First-principles data

Formula  Space group  Method  Result
SCl4  P-1  r2SCAN+D4  cell volume 286.7 Å³; number of formula units Z 2; volume per atom 28.67 Å³
tetradymite-type Sb2SeTe2  -  PBE+D3(BJ)  conventional cell volume (hexagonal axes) 445.2 Å³; number of atoms in the cell 15
intermetallic CoNi5Rh2  Pbam  r²SCAN  volume of the conventional unit cell 185.3 Å³; number of formula units Z 2
intermetallic Ni2AgSn2  P3m1  GGA-PBEsol  volume of the unit cell (Z = 1) 83.19 Å³
CdI2-type TiCl2  -  revPBE+D3  cell volume 57.75 Å³; number of formula units Z 1
SiGeO4  P63  MACE-MPA-0 (machine-learned potential)  cell volume V 206.1 Å³; number of formula units Z 2
intermetallic Ba2Pd  P-3m1  r2SCAN+rVV10  volume of the unit cell 274.3 Å³; number of atoms in the cell 6
Sr2HfNbO6  I4/m  SevenNet-l3i5 (machine-learned potential)  conventional cell volume 274.6 Å³; number of formula units Z 2
BaSrPBr  R3m  vdW-DF2  cell volume V (hexagonal axes) 440.7 Å³; number of formula units Z 3
Li2CdZn2SnS6  P-4  r²SCAN  unit cell volume 520.1 Å³; number of formula units Z 2
gallium aluminum antimonide GaAlSb2  Cm  DFT-LDA  unit cell volume 678.7 Å³; number of formula units Z 6
intermetallic MgTiRuRh  F-43m  r²SCAN  unit-cell volume 231.5 Å³; number of atoms in the cell 16